Simulation summary

Within r2SCAN with HSE06 band edges, W2B on GaN(10-10) (remark: this method failed its lab check) is found to have an n-SBH of 0.67 eV and a p-SBH of 2.48 eV.
Within r2SCAN with HSE06 band edges, NbB2 on InAlP2(001) (remark: this method failed a lab check: a barrier's change between two contacts on one III–V crystal; this method failed a lab check: a barrier's change between two nitrides or other such compounds on Si or Ge) is found to have an n-SBH of 0.99 eV and a p-SBH of 1.24 eV.
Within r2SCAN with hybrid band edges, a GaN channel with an a-Pr0.9Sr0.1O1.45 dielectric (remark: a learned potential made the glass; this method failed a lab check: barrier for electrons; 4f levels left out) is found to have a band offset CBM(Pr0.9Sr0.1O1.45) − CBM(GaN) of 1.707 eV.
Within r2SCAN+rVV10 with HSE06 band edges, rhombohedral CuRhO2(10-11) with a rhombohedral PdCoO2(01-12) overlayer (remark: this method failed a lab check: a barrier's change between two metals on one substrate) is found to have an n-SBH of 1.29 eV and a p-SBH of 1.00 eV.
an AuAl2 contact to InP(001) was studied in r2SCAN with HSE06 band edges (remark: this method failed a lab check: a barrier's change between two contacts on one III–V crystal; this method failed a lab check: a barrier's change between two nitrides or other such compounds on Si or Ge), where its n-SBH equals 0.40 eV and its p-SBH equals 0.94 eV.
Within r2SCAN+rVV10 with HSE06 band edges, the Au(111)–Ga2O3(01−12) (corundum type) interface is found to have an n-SBH of 1.70 eV. Experimentally, Au on Ga2O3 (β) has a Schottky barrier for electrons of 1.98 eV (C-V).
an Ir contact to GaAs(110) was studied in r2SCAN with HSE06 band edges (remark: this method failed a lab check: a barrier's change between two contacts on one III–V crystal; this method failed a lab check: a barrier's change between two nitrides or other such compounds on Si or Ge), where its n-SBH equals 0.472 eV and its p-SBH equals 0.754 eV. In the lab, Ir on GaAs shows a Schottky barrier for electrons of 0.9 eV (film, 1e+16 carriers per cm³, MOCVD-grown GaAs, metal deposited in UHV, I-V).
Within r2SCAN+rVV10 with HSE06 band edges, cubic GaAs(110) with a cubic TiIr3(110) overlayer (remark: this method failed a lab check: a barrier's change between two metals on one substrate) is found to have an n-SBH of 0.707 eV and a p-SBH of 0.599 eV.
rhombohedral InSe(0001) with a cubic PrMg2(111) overlayer was studied in r2SCAN+rVV10 with HSE06 band edges (remark: this method failed a lab check: a barrier's change between two metals on one substrate; 4f levels left out), where its n-SBH equals 0.544 eV and its p-SBH equals 0.580 eV.
a HfSi contact to InP(110) was studied in r2SCAN with HSE06 band edges (remark: this method failed a lab check: a barrier's change between two contacts on one III–V crystal; this method failed a lab check: a barrier's change between two nitrides or other such compounds on Si or Ge), where its n-SBH equals 0.398 eV and its p-SBH equals 0.938 eV.
Within r2SCAN with HSE06 band edges, a CoSi2 contact to CdSe(10-10) (remark: this method failed a lab check: a barrier's change between two contacts on one III–V crystal; this method failed a lab check: a barrier's change between two nitrides or other such compounds on Si or Ge) is found to have an n-SBH of 0.00 eV and a p-SBH of 1.42 eV.
Within r2SCAN with HSE06 band edges, ReSi on Si(111), with segregated Mg (remark: this method failed its lab check) is found to have an n-SBH of 0.24 eV and a p-SBH of 0.88 eV.
Ba on Ga2AsSb(110) was studied in r2SCAN with HSE06 band edges (remark: this method failed a lab check: a barrier's change between two contacts on one III–V crystal; this method failed a lab check: a barrier's change between two nitrides or other such compounds on Si or Ge), where its n-SBH equals 0.128 eV and its p-SBH equals 0.283 eV.
Within r2SCAN with HSE06 band edges, an IrTe2 contact to SiGe(110) (remark: this method failed its lab check) is found to have an n-SBH of 0.84 eV and a p-SBH of 0.20 eV.
the 1L α-In2Se3 (octahedral In down)/W(110) interface was studied in r2SCAN+rVV10 with HSE06 band edges (remark: the sheet didn't stay whole; this method failed a lab check: a barrier's change between two contacts, against spectra), where its n-SBH equals 0.0543 eV and its p-SBH equals 1.48 eV.
tetragonal Ga2AsP(112) [zincblende (110)] with a TaN(10-11) (P-62m) overlayer was studied in r2SCAN+rVV10 with HSE06 band edges (remark: this method failed a lab check: a barrier's change between two metals on one substrate), where its n-SBH equals 0.814 eV and its p-SBH equals 0.945 eV.
a ScAl3 contact to AlGaN2(000-1) was studied in r2SCAN with HSE06 band edges (remark: this method failed its lab check), where its n-SBH equals 2.00 eV and its p-SBH equals 2.18 eV.
hexagonal PrBr3(10-10) with a cubic AuZn(110) overlayer was studied in r2SCAN+rVV10 with HSE06 band edges (remark: this method failed a lab check: a barrier's change between two metals on one substrate; 4f levels left out), where its n-SBH equals 1.22 eV and its p-SBH equals 3.09 eV.
Within r2SCAN+rVV10 with HSE06 band edges, orthorhombic CuSbS2(001) with a cubic LaS(100) overlayer (remark: this method failed a lab check: a barrier's change between two metals on one substrate) is found to have an n-SBH of 0.94 eV and a p-SBH of 0.70 eV.
triclinic Ca2V2O7(101) with a hexagonal MoP(10-10) overlayer was studied in r2SCAN+rVV10 with HSE06 band edges (remark: this method failed a lab check: a barrier's change between two metals on one substrate), where its n-SBH equals 0.771 eV and its p-SBH equals 3.74 eV.
a TiRe contact to 3C-SiC(110) was studied in r2SCAN with HSE06 band edges (remark: this method failed its lab check), where its n-SBH equals 0.34 eV and its p-SBH equals 1.89 eV.